compound  space group  system  method  result  expt.
Bi3FeMo2O12  C2/c  -  r²SCANh  volume 14 Å³ per atom  -
Hg  Cmmm  -  r2SCAN  states at the Fermi level per eV per atom of its element (Hg 5d) 0.005  -
layered lithium cobalt oxide  -  -  BLYP  bulk modulus 138 GPa  bulk modulus 149 GPa
Sr$_3$ZnPtO$_6$  R-3c  N substituting for O, in the growth that favours it most  r²SCAN with HSE06 band edges  formation energy with Fermi level in mid gap 3.22 eV  -
Ti4SiPN2  P-6m2  -  r2SCAN  volume 12 Å³ per atom  -
MoSi2-type Ti2Zn  I4/mmm  (103) surface  r2SCAN  work function 4.4 eV  -
BiFeIn$_2$O$_6$  R3  -  r²SCAN+U  rms displacement at 298 K (Bi, c) 0.080 Å; rms displacement at 298 K (Bi, perpendicular to c) 0.076 Å; rms displacement at 298 K (Fe, c) 0.077 Å; rms displacement at 298 K (Fe, perpendicular to c) 0.069 Å; rms displacement at 298 K (In, c) 0.074 Å; rms displacement at 298 K (In, perpendicular to c) 0.068 Å  -
Sc$_2$CdO$_4$  R3m  on the lattice of Sc2ZnO4  PBEsol  lowest optical phonon at the zone centre (negative if imaginary) 27.79 cm⁻¹; mean electronic relative permittivity 4.774; long-wavelength refractive index (mean over directions) 2.185; birefringence (extraordinary less ordinary index) 0.017  -